Simulation summary

## Bi1 Sc4 Te3(100) surface (space group I4/mmm)
RPBE results
N adsorption energy (RPBE): -0.13 eV